DFT results

## HfAuZn$_2$ in P4/mmm, no. 123
r2SCAN results
formation enthalpy: -0.26 eV per atom

## OsBr$_3$Cl in Cc, no. 9
HSE06 results
calculated band-gap energy: 0.98 eV

## VB$_2$(10$\bar{1}$1)/Cu$_2$HgSiS$_4$(010), fit 2
r²SCAN+rVV10 results
d$_{min}$ (film–substrate): 2.00 angstrom
interface dipole: -0.272 eV

## BaMg(CO$_3$)$_2$ in R$\bar{3}$, no. 148, Mg on the Ba site, in the growth environment that most promotes this defect
r²SCAN with HSE06 band edges results
remark: further charges may be stable
charge-state +1 formation energy (E$_F$ at the VB maximum): 0.63 eV
charge-state 0 formation energy (E$_F$ at the VB maximum): 2.05 eV

## beta-Ga2O3 in C2/m, Ti on Ga's site next to a vacancy of Ga
PBE0 results
(0/+) defect level above the top of the valence band: 1.02 eV
(2−/0) defect level above the top of the valence band: 2.09 eV

## double perovskite Eu$_2$HoTaO$_6$
r²SCAN and HSE06 results
optical permittivity ε$_{opt}$: 4.44
ionic dielectric constant ε$_{ion}$: 19.5
refractive index n: 2.11
birefringence magnitude: 0.019
sub-bandgap reflectance: 0.127
α$_{el}$: 17.6 Å³ per formula unit

## WSSe on MoTeS
r²SCAN+rVV10 with HSE06 band edges results
remark: this method failed a lab check: barrier for holes
VBM of MoTeS relative to WSSe: -0.951 eV

## TlGd(CO3)2 in C2/c
r2SCAN results
Curie-Weiss temperature θ$_{CW}$: -0.53 K

## Sr$_3$Pt$_2$In$_2$ in Pbcm, no. 57, neutral vacancy on the In sublattice, 4d position, fractional coordinates 0.36, 0.9, 0.25, In-rich chemical potential
r2SCAN results
unrelaxed E$_{form}$: 1.89 eV
change in total magnetic moment: 0.0 μ_B

## K$_2$ZnP$_2$O$_7$ in P4$_2$/mnm, no. 136
r2SCAN results
vibrational free energy at 50 K: 81 meV per atom
vibrational free energy at 100 K: 79 meV per atom
vibrational free energy at 200 K: 68 meV per atom
vibrational free energy at 298 K: 51 meV per atom
vibrational free energy at 600 K: -37 meV per atom
vibrational free energy at 1000 K: -205 meV per atom

## SrPd$_2$SbAs in P4/nmm, no. 129
r2SCAN results
lightness in the CIE L*a*b* color space: 80
a* value: -2
CIELAB b*: 30
chroma C*: 30

## Tb2Ni2Al in Immm
r2SCAN results
SC gap with 4f magnetism ignored: 0.025 meV
London penetration depth in the absence of 4f moments: 59 nm
superconducting ξ with 4f magnetism excluded: 2700 nm
electronic specific heat coefficient γ including electron-phonon enhancement: 9.1 mJ/(K² mol of formula units)
spin-summed density of states at the Fermi energy: 0.56 per eV per atom
Drude plasma frequency: 3.9 eV